Simulation summary

Task: estimate the PBE+D3(BJ) result for trigonal VS₂ (P3̄m1).
Answer: unit cell volume (Z = 1) 47.83 Å³ and volume per atom 15.94 Å³

Task: estimate the PET-OMat-S (machine-learned potential) result for halite (NaCl).
Answer: volume of the unit cell 184.7 Å³, number of atoms in the cell 8 and volume per atom 23.09 Å³

Task: estimate the PBEsol0 result for CuAgBi2O4 (C2/m).
Answer: unit cell volume (16 atoms) 273.5 Å³

Task: estimate the PBE result for rhombohedral RbMnBr₂Cl₂ (R3̄).
Answer: conventional cell volume (hexagonal axes, Z = 9) 1842 Å³ and volume per atom 34.12 Å³

Q: What does SevenNet-0 (machine-learned potential) give for orthorhombic Cs₂PtI₂Br₂ (Pmm2)?
A: The cell volume V is 339.5 Å³ and the number of atoms in the cell is 7.

Task: estimate the PET-MAD-S 1.6 (machine-learned potential) result for HfWTi3C5 (R3m).
Answer: cell volume (hexagonal axes, 30 atoms) 320.7 Å³

Q: What does r2SCAN+rVV10 give for Sr2SbI (R-3m)?
A: The unit cell volume (hexagonal axes) is 471.5 Å³ and the number of formula units Z is 3.

Q: What does LDA give for BaC2 (P6/mmm)?
A: The unit cell volume is 36.64 Å³ and the number of atoms in the cell is 3.

Task: estimate the r2SCAN+rVV10 result for cubic Rb₂HgAsI₆ (Fm3̄m).
Answer: unit cell volume (Z = 4) 1625 Å³ and volume per atom 40.63 Å³

Task: estimate the PBE+D3(BJ) result for hexagonal GaS (P6̄m2).
Answer: cell volume (8 atoms) 173.6 Å³

Q: What does r²SCAN give for Ti9In4C6 (P3m1)?
A: The conventional cell volume is 265.4 Å³ and the number of atoms in the cell is 19.

Q: What does r²SCAN give for Ti3V2N4 (C2/m)?
A: The volume of the unit cell is 179.4 Å³ and the number of formula units Z is 2.

Q: What does r²SCAN give for tetragonal K₂CdSnTe₄ (I4̄2m)?
A: The unit cell volume (Z = 2) is 562.7 Å³ and the volume per atom is 35.17 Å³.

Task: estimate the PBEsol result for NbWCN (P3m1).
Answer: cell volume 42.18 Å³, number of atoms in the cell 4 and volume per atom 10.54 Å³

Task: estimate the r²SCAN result for Mg3Zr2O7 (Cmc21).
Answer: cell volume (Z = 4) 544.6 Å³

Task: estimate the r²SCAN result for tetragonal LaPd₂Pt (P4/mmm).
Answer: unit cell volume 74.48 Å³, number of formula units Z 1 and volume per atom 18.62 Å³